Calculated properties

Calculations on Tl3FBr2 [Immm, #71] with DFT-PBEsol yield a cell volume (Z = 2) of 358.0 Å³ and a volume per atom of 29.84 Å³. With PET-OMat-S (machine-learned potential), we obtain for GaScMg [Pnma, #62] a cell volume of 243.1 Å³, a number of atoms in the cell of 12 and a volume per atom of 20.26 Å³. With r²SCAN+U+rVV10, we obtain for CoK3O3I [P6_3/m, #176] a cell volume of 363.0 Å³ and a number of atoms in the cell of 16. With r²SCAN+rVV10, we obtain for Bi7Y8Te9 [Pmm2, #25] a cell volume (Z = 1) of 706.8 Å³ and a volume per atom of 29.45 Å³. With DFT-PBEsol, we obtain for Ba4TeSe3 [R-3m, #166] a cell volume (hexagonal axes) of 880.3 Å³ and a number of formula units Z of 3. With BEEF-vdW, we obtain for Sr5Ca [P-62m] a cell volume of 323.5 Å³ and a number of atoms in the cell of 6. Calculations on Cr3GaLi4O8 [P2/m, #10] with r²SCAN+U yield a cell volume (16 atoms) of 140.2 Å³ and a volume per atom of 8.760 Å³. Calculations on Al3La [R-3m, #166] with DFT-PBEsol yield a cell volume (hexagonal axes) of 774.0 Å³ and a number of formula units Z of 9.